Computed values

When NaBaTiBiO6 [F-43m, #216] ((001)-plane biaxial strain: -1%) is calculated with HSE06 hybrid DFT (remark: doubtful: two programs disagree under PBEsol), the calculated minimum vertical band gap is 2.497 eV.
When the Co_i defect in glassy AlN (atomic ratio Al:N = 50:50) (averaged over sites) is calculated with HSE06 hybrid DFT (remark: this method missed its lab check in oxides; a learned potential made the glass), the unrelaxed charge transition level from E_VBM, 0 → +1 in the 0 geometry is 1.71 eV and the vertical defect level below Ec, charge state 0 to +1 is 1.83 eV.